Computed values

Q: What does rVV10 give for CuGa₂AsTe₂ in F222?
A: The cell volume V is 655.1 Å³, the number of formula units Z is 4 and the volume per atom is 27.29 Å³.

Q: What does MACE-MPA-0 (machine-learned potential) give for CdZn3O4 in P-4m2?
A: The volume of the conventional unit cell is 107.6 Å³ and the number of formula units Z is 1.